Computed values

## CuSn in Pnma
r2SCAN results
λ at the reflectance dip: 670 nm
R_min at the reflectivity dip: 72 %

## MgTa4Rh5 in P4/mmm
r2SCAN results
λ at the reflectance dip: 690 nm
R_min at the reflectivity dip: 54 %

## AgGeTe2 in Pmn2_1
r²SCAN+rVV10 results
λ at the reflectance dip: 420 nm
R_min at the reflectivity dip: 34 %

## ordered CuIn0.5Al1.5 in P-4m2
r2SCAN results
λ at the reflectance dip: 630 nm
R_min at the reflectivity dip: 36 %